{"formula": "AgCuCdGeSe₄", "sg": "I4̄", "xc": "r²SCAN+rVV10", "unit cell volume (16 atoms) [Å³]": 388.5, "volume per atom [Å³]": 24.28}